Calculated properties

Within AM05, Ti3Ta2Nb3C4 in P3m1 is found to have a unit cell volume (Z = 1) of 160.2 Å³ and a volume per atom of 13.35 Å³.